DFT results

At the GGA-PBE level, orthorhombic Sm$_{2}$CrN$_{3}$ (Immm) (remark: 4f moments left out) shows a magnetic moment per formula unit of 0.00 μB.

According to HSE, monoclinic Li$_{3}$Ni$_{2}$RuO$_{6}$ (C2/m) has a magnetic moment per formula unit of 0.00 μB.